| compound | symmetry | system | method | remark | result |
|---|---|---|---|---|---|
| monoclinic lithium nitridoborate | - | S_N, 4e Wyckoff site, (x, y, z) = (0.49, 0.2, 0.13) | r2SCAN with HSE06 band edges | - | emission FWHM at room temperature for hole capture in charge state 0 0.86 eV |
| MgZrN₂ | I4₁/amd | Nᵢ | HSE06 | further charges may be stable | trap level E_t − E_v (0/1−) 1.16 eV; trap depth E_c − E_t (0/1−) 0.44 eV |
| ZnMoO₄ (zinc molybdate) | Cmcm | - | r²SCAN | - | net magnetic moment μ 0.0 Bohr magnetons per atom |
| Sr₄AsSe₂Cl | I4/mmm | - | HSE06 | - | calculated lowest direct bandgap 1.91 eV; calculated fundamental gap including spin–orbit effects 1.85 eV |
| RaRhF₆ | R-3m | - | r²SCAN | - | convex hull distance ΔE_hull 0.0 meV per atom; atomization energy per atom 4.26 eV per atom; ρ 5.99 g/cm3; spin-orbit-corrected formation energy per atom -2.737 eV per atom |
| CuAgAuZn₃ | P2₁/m | - | r²SCAN | - | free-carrier plasma energy without interband screening 8.25 eV; minimum unscreened plasma energy over polarizations 7.87 eV; lowest bulk plasmon energy 9.73 eV; quasi-static Q_LSPR (−ε_1/ε_2) at 633 nm 1.6; solar energy absorption of an opaque layer 18 %; daylight transmittance of a 10 nm film 28 % |
| GeAs₂O₇ | P-1 | (0 1 0)-oriented surface, terminated by a half-occupied layer of Ge, with O beneath, from the bulk band edges | r²SCAN | - | surface electron affinity χ 5.6 eV |
| La₆WO₁₂ | R-3 | 600 K | r²SCAN | - | wavenumber below which vibrational modes carry 50% of the heat current 54 cm⁻¹; wavenumber below which vibrational modes carry 90% of the heat current 140 cm⁻¹ |
| CsBa₄Ag₄ | Pmmn | - | r2SCAN+rVV10 | - | net magnetic moment μ 0.0 Bohr magnetons per atom |
| CaYGaGe | Amm2 | - | r²SCAN | - | density of states at the Fermi level 0.51 per eV per atom |
| Mg₃Pd₂Ga₂ | R-3m | - | r²SCAN | - | G 42.4 GPa; elastic modulus 110 GPa; transverse contraction ratio 0.29; ρ 5.92 g/cm3; bulk modulus B 84.0 GPa; universal elastic anisotropy index 0.50 |
| HfTa₂Co₉ | P-3m1 | double counting: fixed, bands: r2scan, kelvin: 600 | r2SCAN+DMFT at 600 K with a fixed double counting | - | magnetic-ion share of the DMFT DOS at the gap edge where that share is smaller (0 if gapless or if a wide band sets the gap) 0.00 % |
| Ba2UZrO6 | C2/m | - | HSE06 | - | maximum absolute local magnetic moment on U (atomic-sphere integration) 1.66 μB |
| BiCrGeO6 | P42nm | - | r2SCAN+U | - | magnitude of e²qQ/h at the Cr site 3.58 MHz; max. NQR freq. (Cr) 1.79 MHz; electric field gradient V_zz at Ge -2.98 ×10²¹ V/m²; Ge-site field-gradient asymmetry parameter 0.32; magnitude of e²qQ/h at the Ge site 14.1 MHz; max. NQR freq. (Ge) 2.34 MHz |
| nickel orthoborate kotoite | - | - | revPBE | - | static relative permittivity 10 |
| Ba3AuAl4 | Pmmn | - | r²SCAN | - | minimum gold–aluminum bond distance d_min 2.66 Å; minimum barium–gold bond distance d_min 3.26 Å |
| Sr₂InGaO₅ | Cmc2₁ | 300 K | r²SCAN | - | κ_ph ∥ a 7.6 W m-1 K-1; κ_L along b 3.6 W m-1 K-1; c-axis lattice thermal conductivity 3.3 W m-1 K-1 |
| amorphous O₇₁.₄₃Ta₂₈.₅₇ | - | Se_O | HSE06 | this method missed its lab check; a learned potential made the glass | σ of the vertical level E − E_V over sites, q = +1 → +2 0.64 eV; σ of the vertical level E − E_V over sites, q = +1 → 0 0.51 eV; σ of the vertical level E − E_V over sites, q = 0 → +1 0.26 eV; σ of the vertical level E − E_V over sites, q = -1 → 0 0.30 eV |
| cubic potassium cadmium fluoride | Pm-3m | holes | r2SCAN + SOC | - | Seebeck coefficient S at room temperature and doping concentration 1e+18 cm⁻³ 697 μV/K; Seebeck coefficient S at room temperature and doping concentration 1e+19 cm⁻³ 499 μV/K; Seebeck coefficient S at room temperature and doping concentration 1e+20 cm⁻³ 301 μV/K; Seebeck coefficient S at room temperature and doping concentration 1e+21 cm⁻³ 107 μV/K |
| Pd₂₀Sb₇ | R-3 | - | r2SCAN+rVV10 | - | compression modulus 163 GPa |
| Sr2MnTaO6 | I4/mmm | - | r2SCAN+U | - | Weiss temperature -57 K |
| RbHgGeSe₃ | C2/m | - | r2SCAN+rVV10 | - | formation energy -0.6 eV per atom |
| Zn₂InSbO₆ | C2/c | - | HSE06 | - | calculated lowest direct bandgap 2.99 eV; calculated fundamental gap including spin–orbit effects 2.88 eV; calculated lowest direct bandgap including spin-orbit interaction 2.99 eV |
| V₂Zn₂Ga | Cmcm | - | r²SCAN | The state that began with all its spins parallel has lost its moments, and lies 20 meV per spin above this order in r2SCAN, which is far less than parallel spins do in the model. So its spins don't follow the model, and none of these values can be relied on | Néel transition temperature 525 K; T_MF 990 K; Weiss temperature -1630 K; bandwidth of spin-wave excitations 479 meV; maximum magnon velocity 110 km/s |
| Cr₄C₃N | Pmm2 | - | r²SCAN | - | formation energy -0.1 eV per atom |
| cubic CeO₂ (111)/orthorhombic La₃TaO₇ (110) junction | - | - | r2SCAN+rVV10 | - | work of separation W_sep 1.22 J/m²; shortest interatomic distance across the interface 2.09 Å; interfacial dipole energy 1.55 eV |
| 2H-molybdenum disulphide | P6₃/mmc | Alᵢ, at the chemical potential limit most favorable to the defect | r2SCAN+rVV10 with HSE06 band edges | further charges may be stable | defect formation enthalpy with the Fermi energy at midgap 2.57 eV |
| Sr₅Bi₂OS | P4/mmm | holes | r2SCAN + SOC | The undoped crystal's own electrons and holes change the coefficient by 10 μV/K or more up to 10¹⁸ per cm³ at 900 K, and the second set's often at heavier doping and lower temperature too. Those values hang on the gap, and on giving electrons and holes the same relaxation time. r2SCAN usually makes a gap too narrow | Seebeck coefficient S at T = 600 K and doping concentration 1e+18 cm⁻³ 424 μV/K; Seebeck coefficient S at T = 600 K and doping concentration 1e+19 cm⁻³ 232 μV/K; Seebeck coefficient S at T = 600 K and doping concentration 1e+20 cm⁻³ 72 μV/K |
| AlP (110)–LaPt₅ interface | - | - | r2SCAN with HSE06 band edges | this method failed its lab check | n-type Schottky barrier height 0.85 eV; p-type Schottky barrier height 1.41 eV |
| GaPO4 | I-4 | - | PBEsol | - | lowest zone-centre optic mode frequency (negative when imaginary) 127.4 cm⁻¹; directionally averaged lattice thermal conductivity κ_L at room temperature 6.081 W m-1 K-1; lattice contribution to the thermal conductivity normal to the c axis at room temperature 6.677 W m-1 K-1; phonon thermal conductivity along the c-axis at room temperature 4.889 W m-1 K-1; orientation-averaged phonon thermal conductivity at room temperature for isotopically pure material 6.094 W m-1 K-1 |
| NaP (sodium monophosphide) | P2₁2₁2₁ | - | r²SCAN | - | convex hull distance ΔE_hull 0.0 meV per atom; atomization energy per atom 2.74 eV per atom; ρ 2.11 g/cm3 |
| Ac₂RuO₅ | I4/m | - | r²SCAN | - | separation of the two highest valence bands in the VBM spin channel 0.00 eV |